Calculated properties

formula  symmetry  method  remark  total spin moment per formula unit [μB]
Hf$_{3}$B$_{3}$C  Cmcm, orthorhombic  r2SCAN+rVV10  -  0.00
TiMoBC  Cmcm  DFT-PBE  -  0.00
B19 AuTi martensite  -  DFT-PBE  other calculations of this phase find no net moment  0.65
MnKF$_{3}$  P4/mmm, tetragonal  rSCAN  -  0.00
rutile RhO$_{2}$  -  DFT-r2SCAN  -  0.71
Ni$_{2}$Ag$_{2}$O$_{3}$  P2$_{1}$2$_{1}$2$_{1}$, orthorhombic  DFT-r2SCAN  -  0.00
TiPt3Se6Te2  P3m1  SCAN+rVV10  -  0.17
CoBiO$_{3}$  R3m, rhombohedral  MS-B86bl  -  0.00
YTiAg4  Cmmm  SCAN  another spin order may be lower  1.19
MnPt2Se6  C2/m  PBEsol+U+SOC  other calculations of this phase find no net moment  3.11
LiCaLaWO6  P-1  DFT-r2SCAN  -  0.00
Ti$_{2}$SrH$_{6}$  P-1, triclinic  r2SCAN+rVV10  -  0.00